Calculated properties

Rb3LiTc2O8 (space group P-3m1)
functional: r2SCAN
electron mass (in the ab plane): 16 m_e